r2SCAN+rVV10 predicts that C8H16Cl3N4S2Sb [P-1] has a chlorine 3p occupation number per atom of 5.6 and a Cl 3p-band center vs. VBM (occupied states) of -1.88 eV.